Computed values

With r2SCAN meta-GGA, we obtain for V₆Ge₅ [Ibam, orthorhombic] a theoretical band gap of 0.00 eV. Calculations on IrCu₂ [P3̄m1, trigonal] with r2SCAN meta-GGA yield a resistivity times mean free path along worst axis of 9.01 ×10⁻¹⁶ Ω m². With r2SCAN meta-GGA, we obtain for a (001) slab of Pd₃(AsO₄)₂ [P1̄, triclinic] (O termination above PdO, from the bulk band edges) a surface ionization energy of 5.82 eV. Calculations on Ca-site Sb in CaTi₂O₄ [Cmcm, orthorhombic] (1/6 substitution) with HSE06 hybrid DFT (remark: doubtful: the cell isn't fully relaxed) yield a substitution energy of 7.16 eV. With HSE06 hybrid DFT, we obtain for Ni-site Pt in MnNiN₂ [I4̄2d, tetragonal] (1/8 substitution) (remark: doubtful: the cells may differ in a second way, such as a distortion that only some of them made, so their differences needn't come from the stated change) a substitution energy of 0.69 eV. Calculations on PtAu [Pmmn, orthorhombic] with HSE06 hybrid DFT (remark: doubtful: it includes the strain energy of another functional's geometry) yield a formation energy of 0.05 eV/atom. With r2SCAN meta-GGA, we obtain for LaRhPdSnSb [P4/nmm] a field gradient Vzz (La) of 2.40 ×10²¹ V/m², a field gradient's asymmetry (La) of 0.00, a quadrupole coupling size (La) of 12.0 MHz, a highest NQR line (La) of 2.56 MHz, a field gradient Vzz (Rh) of -4.62 ×10²¹ V/m² and a field gradient's asymmetry (Rh) of 0.00. Calculations on CuBi₂S₄ [C2/m, monoclinic] with MACE-MPA-0 (machine-learned potential) yield a lowest optical phonon at the zone centre (negative if imaginary) of -39.98 cm⁻¹. Calculations on B4C [P21/m] with r2SCAN meta-GGA yield an electronic permittivity by r2SCAN of 6.78. With HSE12, we obtain for a (112̄0) slab of RuO₃ (ruthenium(VI) oxide) [P6₃22, hexagonal] (11.8 Å thin film) a work function of 7.24 eV. Calculations on RhRuO4 [Cmmm] with r2SCAN meta-GGA yield an electrons per atom (filled shells, Rh 4d) of 7.1, a band centre from the Fermi level (filled shells, Rh 4d) of -3.24 eV, an electrons per atom (filled shells, Ru 4d) of 5.9, a band centre from the Fermi level (filled shells, Ru 4d) of -3.54 eV, an electrons per atom (filled shells, O 2p) of 4.8 and a band centre from the Fermi level (filled shells, O 2p) of -4.77 eV. Calculations on Ce₂NiSiI₂ [P3m1, trigonal] with HSE06 hybrid DFT yield a theoretical layer band gap of 0.42 eV. With HSE06 hybrid DFT, we obtain for NbW3Mo2 [P4/mmm] a theoretical band gap of 0.00 eV. With r2SCAN meta-GGA, we obtain for TiNbV [P4/nmm] an interband ε2 (3 eV) of 19 and an interband ε2 (5 eV) of 10. Calculations on PrY₃In₄(AsO₄)₈ [I4̄2m, tetragonal] with B3LYP yield a density of 5.19 g/cm³ and an energy above competing phases of 51 meV/atom. With r2SCAN meta-GGA, we obtain for the TiN/CdSe(101̄0) metal-semiconductor junction an interface energy of 1.40 J/m². Calculations on Li4ThTe4 [P-3m1] with r²SCAN+D4 yield a density of 4.93 g/cm³ and an energy above competing phases of 74 meV/atom. Calculations on ScGaAlN₃ [P6₃mc, hexagonal] with PET-MAD-S 1.6 (machine-learned potential) yield a shear modulus (Hill average) of 77.42 GPa, a Young's modulus (Hill average) of 202.2 GPa, an elastic constant C11 of 297.1 GPa, an elastic constant C12 of 115.1 GPa, an elastic constant C13 of 111.7 GPa and an elastic constant C33 of 291.0 GPa. Calculations on Cr₂TiO₅ [Cmcm, orthorhombic] (for T = 300 K) with r²SCAN+U yield a lattice thermal conductivity within one 100 nm grain (a) of 15 W/(m K), a lattice thermal conductivity within one 100 nm grain (b) of 13 W/(m K) and a lattice thermal conductivity within one 100 nm grain (c) of 15 W/(m K). Calculations on Rb₂NaCrH₆ [Fm3̄m, cubic] with r²SCAN shifted to the HSE06 gap yield a refractive index at long wavelengths of 1.72, an electronic permittivity of 2.94, a refractive index at 589 nm of 1.75, a Abbe number of 29, an onset of direct absorption at 1 per μm of 5.37 eV and a theoretical onset above band gap of 0.83 eV. With r²SCAN+rVV10 with HSE06 band edges, we obtain for F-43m ZnSe(110) on Cmc21 Ge2ON2(110) a valence offset (film less substrate) of 1.10 eV and a conduction offset (film less substrate) of -1.02 eV. With r2SCAN meta-GGA, we obtain for ScMnC₂ [P6₃/mmc, hexagonal] a shear modulus of 128 GPa, a Young's modulus of 309 GPa, a Poisson ratio of 0.21, a density of 4.84 g/cm³, a hydrostatic bulk modulus of 175 GPa and a universal anisotropy index of 0.13. With HSE06 hybrid DFT, we obtain for a pair made of O-site N and Sn-site Nb in rutile stannic oxide [P4₂/mnm, tetragonal] (remark: N_O–Nb_Sn(+6) may not be converged; the host may rearrange around N_O–Nb_Sn(+6)) a transition level above valence band (+6/+1) of 0.66 eV and a transition level below conduction band (+6/+1) of 2.18 eV. With HSE06 hybrid DFT, we obtain for In2GaAlP4 [Pc] a theoretical widest gap near the Fermi level of 1.977 eV and a theoretical gap between filled and empty levels of 1.977 eV. As measured, Al0.25Ga0.25In0.5P (alloy, F-43m) has a band gap of 2.25 eV (disordered alloy, at direct-indirect crossover composition). With r2SCAN meta-GGA, we obtain for Ba2DyBiO6 [Fm-3m] a shear modulus of 77.1 GPa, a Young's modulus of 193 GPa, a Poisson ratio of 0.25, a density of 7.74 g/cm³, a hydrostatic bulk modulus of 131 GPa and a universal anisotropy index of 0.21. With r²SCAN+rVV10, we obtain for C₈H₈Cl₂CoN₂S₂ [C2/c, monoclinic] an effective density of valence states at 300 K of 2.2e+20 per cm³, a distance to the next valence band of its spin of 0.00 eV and a distance to the valence top of the other spin of 0.39 eV. Calculations on La₄Rh₄O₁₁ [Pm, monoclinic] with r2SCAN meta-GGA yield a nearest neighbours (Rh–O) of 2.01 Å and a nearest neighbours (La–O) of 2.36 Å. With HSE06 hybrid DFT, we obtain for Ga₂Sn₂O₇ [I4/m, tetragonal] a theoretical least direct gap of 3.48 eV. Calculations on PdRh3Te6 [R3] with r2SCAN meta-GGA (remark: metallic, and in good metals electrons carry most of the heat) yield a bulk over shear modulus of 3.29, a longitudinal sound speed of 4.07 km/s, a transverse sound speed of 1.89 km/s, a mean sound speed of 2.13 km/s, a Debye temperature of 221 K and a minimum lattice thermal conductivity of 0.53 W/(m K). With r2SCAN meta-GGA, we obtain for Ir₂CuP₂Br [I4/mmm, tetragonal] (face: (0 0 1)) (remark: with most of the surface rearranged) a share of the equilibrium shape on {001} of 67 %. With r²SCAN+SOC, we obtain for ZrW₃Ge₂ [I4mm, tetragonal] a density of states within about 0.2 eV of the Fermi level of 0.359 states/eV per atom. With r2SCAN meta-GGA, we obtain for Sr₂Ir₄Ge₃As [P4̄m2, tetragonal] a theoretical band gap of 0.00 eV.